First-principles data

* FeTa4Te4 (space group Pbam): r2SCAN+rVV10 density 9.11 g/cm³
* amorphous InGaGeOx (In:Ga:Ge = 65:23:12): r2SCAN+rVV10 (remark: a learned potential made the glass) density 6.262 g/cm³, Young's modulus 100.029 GPa, mean coordination of the cations 5.259, mean bond length 2.068 Å, formation energy -1.831 eV/atom
* BiPtRa (space group P-6m2): r2SCAN+rVV10 density 10.75 g/cm³, energy above competing phases -3 meV/atom, cohesive energy 4.22 eV/atom, states at Fermi level 0.78 per eV per atom
* (C2H6)(S12) (space group R-3m): r2SCAN+rVV10 density 1.80 g/cm³, energy above competing phases 18 meV/atom, cohesive energy 3.40 eV/atom
* K3NaO6Sn4 (space group R3): r2SCAN+rVV10 density 4.36 g/cm³, energy above competing phases 46 meV/atom, cohesive energy 4.10 eV/atom
* Ga2HfZn (space group P4/mmm): PBEsol density 10.00 g/cm³, states at Fermi level 0.26 per eV per atom
* Cu2SnSe2Br2 (space group R-3m): r²SCAN density 5.34 g/cm³, energy above competing phases 65 meV/atom, cohesive energy 3.10 eV/atom, states at Fermi level 0.43 per eV per atom
* amorphous Sn-Zn-In-O (cation ratio Sn:Zn:In = 58:23:19): r2SCAN+rVV10 (remark: a learned potential made the glass) density 6.436 g/cm³, Young's modulus 118.921 GPa, mean coordination of the cations 5.462, mean bond length 2.071 Å, formation energy -1.727 eV/atom
* Ho2O8PV (space group I-4m2): r²SCAN density 5.99 g/cm³, energy above competing phases 7 meV/atom
* Li4N17Ti8V4Zn (space group I4/m): PBEsol density 5.09 g/cm³, energy above competing phases 69 meV/atom, states at Fermi level 0.30 per eV per atom
* CaTaNO2 (space group P4mm): HSE06 density 6.644 g/cm³, mean distance to the nearest neighbour 2.020 Å, lattice constant a 3.852 Å, lattice constant c 4.497 Å, mean distance from the Ca site to its 12 nearest neighbours 2.890 Å
* S3Zr2 (space group C2/m): r²SCAN density 4.51 g/cm³, energy above competing phases -12 meV/atom, cohesive energy 5.92 eV/atom, states at Fermi level 0.47 per eV per atom; vs experiment: S3Zr2 (phase not stated): density 4.29 g/cm³
* amorphous Si-La-Y-O-N (cation ratio Si:La:Y = 61:22:17, N/(N+O) = 0.37): a learned potential density 4.178 g/cm³, number density 73.785 atoms/nm³, mean coordination of the cations 5.138
* NiGa2Se4 (space group I-42m): PBEsol density 5.484 g/cm³, mean distance to the nearest neighbour 2.352 Å, lattice constant a 5.304 Å, mean distance from the Ni site to its 4 nearest neighbours 2.324 Å
* Bi2MoO6 (space group Pca21): r²SCAN density 8.07 g/cm³, energy above competing phases -18 meV/atom, cohesive energy 4.77 eV/atom; vs experiment: density 8.25 g/cm³ (γ, X-ray density, X-ray diffraction)
* S3Ta2 (space group P63/mmc): r²SCAN density 8.34 g/cm³, cohesive energy 6.03 eV/atom, states at Fermi level 0.159 per eV per atom
* Ge2S5Sb2 (space group P-3m1): optB86b-vdW density 4.47 g/cm³, energy above competing phases 86 meV/atom, states at Fermi level 0.16 per eV per atom
* Sc3HfN4 (space group Pm-3m): r²SCAN density 6.75 g/cm³, energy above competing phases -1 meV/atom, cohesive energy 6.88 eV/atom, states at Fermi level 0.14 per eV per atom
* amorphous In66Sn23Hf11 oxide: r2SCAN+rVV10 (remark: a learned potential made the glass) density 7.103 g/cm³, Young's modulus 114.512 GPa, mean coordination of the cations 5.794, mean bond length 2.131 Å, formation energy -2.006 eV/atom
* MgPt2Ti (space group P4/mmm): r²SCAN density 12.41 g/cm³, energy above competing phases -12 meV/atom, cohesive energy 5.41 eV/atom, states at Fermi level 0.36 per eV per atom
* Ba2Pt3AuSn4 (space group P-4m2): r²SCAN density 10.3 g/cm³
* N5NaTa3 (space group Cmcm): r²SCAN density 9.98 g/cm³, energy above competing phases 40 meV/atom, cohesive energy 6.58 eV/atom, states at Fermi level 0.25 per eV per atom
* amorphous AlZnHfOx (Al:Zn:Hf = 44:30:26): r2SCAN+rVV10 (remark: a learned potential made the glass) density 5.832 g/cm³, Young's modulus 139.589 GPa, mean coordination of the cations 4.902, mean bond length 1.948 Å, formation energy -2.975 eV/atom
* Cu2FeGaO7Rh2 (space group R3m): r2SCAN+U+rVV10 density 6.48 g/cm³, energy above competing phases 56 meV/atom